Computed values

Crystal	Symmetry	Case	Theory	Remark	Result
Sc5Pt9Ge7	P-6	-	r2SCAN meta-GGA	-	nearest neighbours (Pt–Ge) 2.40 Å; nearest neighbours (Sc–Ge) 2.83 Å
GaAl3As3Bi	Pmm2, orthorhombic	-	r2SCAN meta-GGA	doubtful	hole mass (harmonic mean over directions) 0.166 m_e
Hf2V2W3	R-3m, rhombohedral	on the lattice of Ti2V2W3	HSE06 hybrid DFT	-	computed band gap 0.00 eV
C16H21ClNRu	P-1, triclinic	-	r2SCAN+rVV10	-	energy above hull 134 meV/atom; cohesive energy 4.74 eV/atom; density 1.68 g/cm³
ZrTi2C3	P-3m1, trigonal	-	r2SCAN meta-GGA	-	unscreened plasma energy of free electrons 3.66 eV; least unscreened plasma energy over polarisations 3.60 eV; lowest plasmon 22.15 eV; sunlight absorbed by an opaque piece 50 %; daylight through a 10 nm film 28 %; width of hyperbolic range 0.00 eV
strontium iron niobate (Sr2FeNbO6)	C2/m, monoclinic	+2.4% uniaxial strain along [010], other dimensions held	SevenNet-0 (machine-learned potential)	not the ground state	energy relative to the unstrained cell 5.135 meV/atom; uniaxial stress, positive in tension 5.247 GPa
Ru2CrAl	P4/mmm, tetragonal	-	r2SCAN meta-GGA	-	mean Bader basin volume (Ru) 19.0 Å³; mean Bader basin volume (Cr) 9.4 Å³; mean Bader basin volume (Al) 5.0 Å³
ZrRh4Zn3	R-3m	-	r2SCAN meta-GGA	-	unscreened plasma energy of free electrons 4.58 eV; least unscreened plasma energy over polarisations 4.18 eV; lowest plasmon 14.51 eV; sunlight absorbed by an opaque piece 44 %; daylight through a 10 nm film 24 %; width of hyperbolic range 0.00 eV